Task: estimate the r2SCAN + spin-orbit coupling result for B2 Co6 Ge1 (Immm).
Answer: spin magnetisation 0.98 T

Q: What does PET-OMat-S (machine-learned potential) give for YRu2Zn3 (P6/mmm)?
A: The volume is 16.9 Å³ per atom.

Q: What does r²SCAN give for Co3Ni12Ir (P4/mmm)?
A: The electrons per atom (filled shells, Co 3d) is 7.7, the band centre from the Fermi level (filled shells, Co 3d) is -3.08 eV, the electrons per atom (filled shells, Ni 3d) is 8.8, the band centre from the Fermi level (filled shells, Ni 3d) is -2.46 eV, the electrons per atom (filled shells, Ir 5d) is 8.1 and the band centre from the Fermi level (filled shells, Ir 5d) is -3.45 eV.

Task: estimate the DFT-LDA result for SrWO4 (P2/c).
Answer: volume 13.2 Å³ per atom